Fm-3m NaF(100) on P63/mmc WSe2(0001) by r²SCAN+rVV10 -> work of separation W_sep 0.246 J/m2, minimum interfacial distance 3.21 Å, interfacial dipole shift -0.0712 eV
Sn(110) grown on HfB₁₂(110), coincidence cell 3 by r²SCAN+rVV10 -> work of separation W_sep 1.92 J/m2, minimum interfacial distance 2.25 Å, ΔΦ (Sn relative to HfB₁₂) -0.713 eV
YInO₃(112̄0) grown on SrGd₂O₄(100) by r²SCAN+rVV10 -> work of separation W_sep 2.29 J/m2, minimum interfacial distance 2.09 Å, interfacial dipole shift 1.26 eV
AlTi₄N₃(0001) grown on MgGeO₃(110) by r²SCAN+rVV10 (remark: this method failed a lab check: work of separation) -> work of separation W_sep 3.14 J/m2
Sb(0001) on WO2(111) (tugarinovite structure) by r²SCAN+rVV10 -> work of separation W_sep 0.75 J/m2, work of adhesion (lesser of the work of separation and twice the metal surface energy) 0.60 J/m2, contact angle (CA) 0 degrees, interfacial spacing d 2.18 Å
TiAlN₂(001) [rock salt (100)] grown on CrB(010) by r²SCAN+rVV10 -> work of separation W_sep 6.70 J/m2, minimum interfacial distance 2.02 Å, ΔΦ (TiAlN₂ relative to CrB) -2.64 eV
NiGe(001) grown on Tl(101̄0) by r²SCAN+rVV10 -> work of separation W_sep 1.56 J/m2, minimum interfacial distance 2.69 Å, ΔΦ (NiGe relative to Tl) 0.873 eV
Sb₂Se₃(100) grown on CoAsS(010) by r²SCAN+rVV10 -> work of separation W_sep 0.44 J/m2, minimum interfacial distance 2.49 Å, interfacial dipole shift -0.51 eV
Ba₂ZrS₄(001) grown on Ca₂Si(001) by r²SCAN+rVV10 -> work of separation W_sep 0.889 J/m2, minimum interfacial distance 2.75 Å
Fm-3m RaF2(111) on F-43m GaAs(111)A, fit 2 by r²SCAN+rVV10 -> work of separation W_sep 0.498 J/m2, minimum interfacial distance 1.97 Å, interfacial dipole shift -0.857 eV
Fm-3m Ca(111) on R-3m PdCoO2(01-12) by r²SCAN+rVV10 -> work of separation W_sep 2.66 J/m2, minimum interfacial distance 2.12 Å, ΔΦ (Ca relative to PdCoO₂) -1.84 eV
HfC(100) grown on WSe₂(0001) by r²SCAN+rVV10 (remark: this method failed a lab check: work of separation) -> work of separation W_sep 0.525 J/m2
P6/mmm ThIr5(10-10) on F-43m AlAs(110) by r²SCAN+rVV10 (remark: this method failed a lab check: work of separation) -> work of separation W_sep 2.46 J/m2
SrAl₄O₇(100) grown on Sb₂TeSe₂(0001) by r²SCAN+rVV10 -> work of separation W_sep 0.31 J/m2, minimum interfacial distance 3.10 Å
Sb(0001) grown on MgI₂(0001) by r²SCAN+rVV10 (remark: this method failed a lab check: work of separation) -> work of separation W_sep 0.224 J/m2
Dy(0001) grown on GaSb(110) by r²SCAN+rVV10 (remark: this method failed a lab check: work of separation) -> work of separation W_sep 2.13 J/m2
Ir₂P(110) grown on ZnAs(010) by r²SCAN+rVV10 (remark: this method failed a lab check: work of separation) -> work of separation W_sep 2.20 J/m2
CrO₂(110) grown on Mo₃B₂(100) by r²SCAN+rVV10 -> work of separation W_sep 4.58 J/m2, minimum interfacial distance 1.37 Å, ΔΦ (CrO₂ relative to Mo₃B₂) 1.58 eV
SrGa₄(101) grown on Sr₂SnS₄(100) by r²SCAN+rVV10 (remark: this method failed a lab check: work of separation) -> work of separation W_sep 1.18 J/m2
MoSe₂(0001) grown on WS₂(0001) by r²SCAN+rVV10 -> work of separation W_sep 0.39 J/m2, minimum interfacial distance 3.61 Å, interfacial dipole shift 0.00 eV
MgBr₂(0001) grown on SbI₃(0001) by r²SCAN+rVV10 -> work of separation W_sep 0.173 J/m2, minimum interfacial distance 3.76 Å, interfacial dipole shift -0.0546 eV
Nb₃Pt(111) grown on CdF₂(111) by r²SCAN+rVV10 (remark: this method failed a lab check: work of separation) -> work of separation W_sep 2.20 J/m2
rock salt-type NaCl(110) covered by Ni(111) by r²SCAN+rVV10 (remark: this method failed a lab check: a work of adhesion's change between two substrates) -> work of separation W_sep 0.65 J/m2, work of adhesion (lesser of the work of separation and twice the metal surface energy) 0.65 J/m2, contact angle (CA) 138 degrees
β-NaFeO2-type MgSiN₂(100) covered by Al(001) by r²SCAN+rVV10 (remark: this method failed its lab check) -> work of separation W_sep 1.84 J/m2, work of adhesion (lesser of the work of separation and twice the metal surface energy) 1.84 J/m2, contact angle (CA) 58 degrees
As₂Te₃(001) grown on Bi₂TeO₆(010) by r²SCAN+rVV10 -> work of separation W_sep 0.700 J/m2, minimum interfacial distance 1.79 Å, interfacial dipole shift -0.693 eV
Hf(101̄1) grown on Ca₃WO₆(101̄) by r²SCAN+rVV10 (remark: this method failed a lab check: work of separation) -> work of separation W_sep 2.74 J/m2
I4/mmm ZrH2(101) on I-42d CaGeN2(110) by r²SCAN+rVV10 (remark: this method failed a lab check: work of separation) -> work of separation W_sep 1.64 J/m2
BP(111)B grown on AlN(0001)A by r²SCAN+rVV10 -> work of separation W_sep 4.79 J/m2, minimum interfacial distance 1.68 Å, interfacial dipole shift 1.35 eV
InSb(110) grown on ZnSnSb₂(110) by r²SCAN+rVV10 -> ideal work of separation 1.20 J/m2, minimum distance across the interface 2.60 Å, potential step due to the interface dipole -0.18 eV
rhombohedral GeTe(112̄0) grown on PdSe₂(001) by r²SCAN+rVV10 -> work of separation W_sep 0.34 J/m2, minimum interfacial distance 3.03 Å, interfacial dipole shift -0.13 eV
Pnma BaI2(001) on Pnma BaCl2(001) by r²SCAN+rVV10 -> work of separation W_sep 0.39 J/m2, minimum interfacial distance 3.22 Å, interfacial dipole shift 0.94 eV
CuAu(101) on RhSi(110) (FeSi structure) by r²SCAN+rVV10 -> work of separation W_sep 2.58 J/m2, work of adhesion (lesser of the work of separation and twice the metal surface energy) 2.58 J/m2, contact angle (CA) 33 degrees, interfacial spacing d 1.65 Å